DFT results

Q: What does AM05 give for monoclinic In2ScAlN4 (Cm, No. 8)?
A: The volume of the conventional unit cell is 221.0 Å³ and the number of formula units Z is 2.

Q: What does r²SCAN give for Fe3Al3O6(BO3)2 (P21/m)?
A: The volume of the conventional unit cell (Z = 2) is 387.2 Å³ and the volume per atom is 9.680 Å³.

Task: estimate the mBEEF result for tetragonal Ta4Cr3RuN4 (I4mm, No. 107).
Answer: volume of the conventional unit cell (Z = 2) 265.1 Å³

Task: estimate the PBE result for monoclinic MgCdZnO3 (Cm, No. 8).
Answer: volume of the conventional unit cell 329.5 Å³, number of atoms in the cell 24 and volume per atom 13.73 Å³

Q: What does r2SCAN+rVV10 give for orthorhombic NbCo2As3 (Pmn2_1, No. 31)?
A: The volume of the conventional unit cell (72 atoms) is 1050 Å³.

Q: What does r²SCAN give for ScTi2GeN2 (P63/mmc)?
A: The volume of the conventional unit cell is 147.1 Å³ and the number of atoms in the cell is 12.

Q: What does r²SCAN give for monoclinic Ti6Ru6OsAl (C2/m, No. 12)?
A: The volume of the conventional unit cell is 399.8 Å³ and the number of formula units Z is 2.

Q: What does MACE-MPA-0 (machine-learned potential) give for tetragonal NbCuAl (P4/nmm, No. 129)?
A: The volume of the conventional unit cell is 93.13 Å³ and the number of atoms in the cell is 6.

Task: estimate the r²SCAN result for tetragonal MgIrAs (P4/nmm, No. 129).
Answer: volume of the conventional unit cell (Z = 2) 102.3 Å³

Q: What does HISS give for La3Y3Bi3Te2Se (Cm)?
A: The volume of the conventional unit cell (24 atoms) is 759.2 Å³ and the volume per atom is 31.63 Å³.

Q: What does Stillinger-Weber (force field) give for Hg4SeTe3 (P-4m2)?
A: The volume of the conventional unit cell (8 atoms) is 258.0 Å³.

Task: estimate the r²SCAN result for orthorhombic magnesium orthogermanate (Cmc2_1, No. 36).
Answer: volume of the conventional unit cell 262.4 Å³, number of atoms in the cell 28 and volume per atom 9.371 Å³

Q: What does PET-MAD-S 1.6 (machine-learned potential) give for CaLa3Pt2Si2 (P1)?
A: The volume of the conventional unit cell is 404.7 Å³ and the number of atoms in the cell is 16.

Q: What does r²SCAN give for monoclinic CsLuHfO4 (P2/c, No. 13)?
A: The volume of the conventional unit cell (Z = 2) is 268.8 Å³.

Q: What does HSE06 give for tetragonal ZrAu5P (P4/mmm, No. 123)?
A: The volume of the conventional unit cell (Z = 1) is 130.6 Å³.

Q: What does PBEsol give for orthorhombic K2PtI3Br (Amm2, No. 38)?
A: The volume of the conventional unit cell (Z = 2) is 543.0 Å³.

Task: estimate the PBE result for cubic Na3SrYSe4 (P-43m, No. 215).
Answer: volume of the conventional unit cell 295.9 Å³ and number of formula units Z 1

Q: What does WC give for orthorhombic NbZrTi2Si4 (Pmmm, No. 47)?
A: The volume of the conventional unit cell is 124.2 Å³ and the number of formula units Z is 1.

Q: What does r²SCAN give for cubic LiSr2Mg (Fm-3m, No. 225)?
A: The volume of the conventional unit cell (Z = 4) is 605.3 Å³.

Task: estimate the PBEsol result for monoclinic IrNi7Si8 (Cm, No. 8).
Answer: volume of the conventional unit cell 390.7 Å³ and number of atoms in the cell 32

Q: What does r2SCAN+rVV10 give for monoclinic Rb2NaUTe4 (P2/m, No. 10)?
A: The volume of the conventional unit cell (Z = 1) is 301.8 Å³.

Task: estimate the r²SCAN result for monoclinic Fr2ZrW3O12 (C2, No. 5).
Answer: volume of the conventional unit cell (Z = 2) 581.8 Å³ and volume per atom 16.16 Å³

Q: What does MACE-MPA-0+D3(BJ) (machine-learned potential) give for tetragonal SnSi2C3 (I-4m2, No. 119)?
A: The volume of the conventional unit cell (12 atoms) is 143.9 Å³.

Task: estimate the r²SCAN result for Sr4Zn3Ge (Amm2).
Answer: volume of the conventional unit cell 491.2 Å³ and number of formula units Z 2

Q: What does r²SCAN give for AlB2-type hafnium diboride?
A: The volume of the conventional unit cell is 29.64 Å³ and the number of formula units Z is 1.

Task: estimate the r²SCAN result for CaHg2Ge2 (I4/mmm).
Answer: volume of the conventional unit cell (10 atoms) 236.8 Å³

Task: estimate the r2SCAN+rVV10 result for CsTl2SbF6 (R3).
Answer: volume of the conventional unit cell (hexagonal axes) 614.4 Å³ and number of atoms in the cell 30

Task: estimate the PBE result for LaFePd4 (Cmmm).
Answer: volume of the conventional unit cell (Z = 2) 220.8 Å³

Task: estimate the PBEsol result for orthorhombic Ti5ZnB3N2 (Cmcm, No. 63).
Answer: volume of the conventional unit cell (Z = 4) 450.1 Å³

Task: estimate the HSE06 result for monoclinic Mg2La2Ag3AuGa2 (C2, No. 5).
Answer: volume of the conventional unit cell 450.7 Å³ and number of formula units Z 2

Q: What does LDA give for V3Mo5 (Im-3m)?
A: The volume of the conventional unit cell (Z = 2) is 224.4 Å³.

Q: What does r²SCAN give for monoclinic IrV2O6 (C2/m, No. 12)?
A: The volume of the conventional unit cell (36 atoms) is 364.3 Å³.